Within r2SCAN with HSE06 band edges, an O-site vacancy in tetragonal BaSr2AlO4F (I4/mcm, tetragonal) (in the growth that favours it most) is found to have a midgap formation energy of 0.60 eV.

Ga vacancy in CuGa2AsS2 (I-4m2) (in the growth that favours it most) was studied in r2SCAN with HSE06 band edges, where its midgap formation energy equals 2.46 eV.

Within r2SCAN with HSE06 band edges, K replacing Ba in trigonal BaSr2MgSi2O8 (P-3m1, trigonal) (in the growth that favours it most) (remark: further charges may be stable) is found to have a midgap formation energy of -0.89 eV.

Within r2SCAN with HSE06 band edges, an O-site vacancy in monoclinic NaY(PO4)F (C2/m, monoclinic) (site 4i at 0.24 0 0.99, in the growth that favours it most) is found to have a midgap formation energy of 1.09 eV.

As replacing Ga in beta-Ga2O3 (C2/m, monoclinic) (site 4i at 0.34 0 0.19, in the growth that favours it most) was studied in r2SCAN with HSE06 band edges (remark: further charges may be stable), where its midgap formation energy equals 0.21 eV.

Within r2SCAN with HSE06 band edges, F on O's site in Bi12SiO20 (I23) (site 8c at 0.2 0.2 0.2, in the growth that favours it most) (remark: further charges may be stable) is found to have a midgap formation energy of -0.08 eV.

Within r2SCAN with HSE06 band edges, In on Sn's site in BaSn2O3 (C2/c) (in the growth that favours it most) is found to have a midgap formation energy of 0.45 eV.

Within r2SCAN with HSE06 band edges, N replacing O in monoclinic La2YRhO6 (P21/c, monoclinic) (site 4e at 0.37 0.21 0.06, in the growth that favours it most) is found to have a midgap formation energy of 3.13 eV.

A H interstitial in scheelite-type SrCrO4 (in the growth that favours it most) was studied in r2SCAN with HSE06 band edges, where its midgap formation energy equals 0.13 eV.

Within r2SCAN with HSE06 band edges, C replacing Sn in tetragonal Ba3Sn2 (P43212, tetragonal) (in the growth that favours it most) is found to have a midgap formation energy of 3.79 eV.

N replacing O in rhombohedral BaZn3V2O8(OH)2 (R-3m, rhombohedral) (site 6c at 0 0 0.21, in the growth that favours it most) was studied in r2SCAN with HSE06 band edges (remark: By its imaginary polar vibration the perfect crystal would distort at 0 K, and these numbers are for the undistorted form), where its midgap formation energy equals 2.85 eV.

A Cu antisite on the Ga site in tetragonal CuGa3As2Te2 (P-4m2, tetragonal) (site 1d at 0 0 0.5, in the growth that favours it most) was studied in r2SCAN+rVV10 with HSE06 band edges (remark: further charges may be stable), where its midgap formation energy equals 0.09 eV.

Interstitial H in AuAlTe2 (P42/m) (in the growth that favours it most) was studied in r2SCAN+rVV10 with HSE06 band edges, where its midgap formation energy equals 1.89 eV.

Pr replacing La in orthorhombic LaYTe3 (Cmcm, orthorhombic) (in the growth that favours it most) was studied in r2SCAN+rVV10 with HSE06 band edges, where its midgap formation energy equals 0.06 eV.

Within r2SCAN+rVV10 with HSE06 band edges, an In-site vacancy in CuAu-ordered In0.5Al0.5As (P-4m2, tetragonal) (in the growth that favours it most) is found to have a midgap formation energy of 2.74 eV.

Within r2SCAN with HSE06 band edges, a F-site vacancy in hexagonal BaZn(CO3)F2 (P63/m, hexagonal) (in the growth that favours it most) (remark: further charges may be stable) is found to have a midgap formation energy of 0.73 eV.

A Ga-site vacancy in monoclinic SrGa2O4 (P21/c, monoclinic) (site 4e at 0.3 0.59 0.89, in the growth that favours it most) was studied in r2SCAN with HSE06 band edges, where its midgap formation energy equals 4.73 eV.

Within r2SCAN with HSE06 band edges, F on O's site in Ba2SrWO6 (R-3) (in the growth that favours it most) (remark: further charges may be stable) is found to have a midgap formation energy of -0.75 eV.

O vacancy in hexagonal La2O3 (P-3m1) (site 2d at 1/3 2/3 0.65, in the growth that favours it most) was studied in r2SCAN with HSE06 band edges (remark: further charges may be stable), where its midgap formation energy equals -2.14 eV.

N replacing O in foordite (SnNb2O6) (site 8f at 0.22 0.06 0.35, in the growth that favours it most) was studied in r2SCAN with HSE06 band edges (remark: further charges may be stable), where its midgap formation energy equals 1.70 eV.

A Cd antisite on the Ba site in monoclinic Ba2Cu2Cd2S5 (C2/m, monoclinic) (in the growth that favours it most) was studied in r2SCAN with HSE06 band edges, where its midgap formation energy equals 1.17 eV.

Fe replacing Cd in monoclinic Ag2CdSiTe2Se2 (C2, monoclinic) (in the growth that favours it most) was studied in r2SCAN+rVV10 with HSE06 band edges, where its midgap formation energy equals 0.25 eV.

Cl replacing S in tetragonal AlPS4 (P-42c, tetragonal) (in the growth that favours it most) was studied in r2SCAN+rVV10 with HSE06 band edges, where its midgap formation energy equals 1.35 eV.

Sn replacing Bi in monoclinic Ba5Bi2O10 (Cc, monoclinic) (site 4a at 0.02 0.35 0.7, in equilibrium with the phases into which the crystal would decompose) was studied in r2SCAN with HSE06 band edges (remark: further charges may be stable), where its midgap formation energy equals 0.80 eV.